r2SCAN with HSE06 band edges run on Ga1 La1 O5 Sr2 (space group Fmmm, orthorhombic), magnesium replacing lanthanum (Mg(La)) finished: zero phonon line (electron capture at charge 0) = 3.88 eV, relaxation energy (electron capture at charge 0) = 1.37 eV, mean phonon energy (electron capture at charge 0) = 40 meV, lower bound on the Huang Rhys factor (electron capture at charge 0) = 34.0, classical barrier to nonradiative capture (electron capture at charge 0) = 1.15 eV, emission peak if radiative (electron capture at charge 0) = 2.51 eV
r2SCAN+U run on Co1 Cu1 F6 Rh1 (space group Pc, monoclinic) finished: spin polarisation at Fermi level = -100 %